Simulation summary

| Compound | observed | Method | Remark | Result |
|---|---|---|---|---|
| pyrite CuS$_2$(110) on an orthorhombic Sr$_2$SnS$_4$(010) substrate | - | r2SCAN+rVV10 with HSE06 band edges | this method failed a lab check: a barrier's change between two metals on one substrate | Schottky barrier height for electrons 2.49 eV; Schottky barrier height for holes 1.10 eV |
| face-centered cubic Al(100) on an orthorhombic SrZrO$_3$(001) substrate, fit 4 | - | r2SCAN+rVV10 with HSE06 band edges | this method failed a lab check: a barrier's change between two metals on one substrate | Schottky barrier height for electrons 0.570 eV; Schottky barrier height for holes 4.73 eV |
| Ag on ZnS(110) | Ag on ZnS: Schottky barrier for electrons 1.65 eV (300 K, vacuum cleaved, photoresponse) | r2SCAN with HSE06 band edges | this method failed a lab check: a barrier's change between two contacts on one III–V crystal; this method failed a lab check: a barrier's change between two nitrides or other such compounds on Si or Ge | Schottky barrier height for electrons 1.61 eV; Schottky barrier height for holes 1.75 eV |
| TiRu/AlAs(110) Schottky contact | - | r2SCAN with HSE06 band edges | this method failed its lab check | Schottky barrier height for electrons 0.89 eV; Schottky barrier height for holes 1.10 eV |
| a-Al$_{0.7}$Y$_{0.3}$O$_{1.5}$/GaN gate stack | - | r2SCAN with hybrid band edges | a learned potential made the glass; this method failed a lab check: barrier for electrons | band offset CBM(insulator) − CBM(semiconductor) 2.04 eV |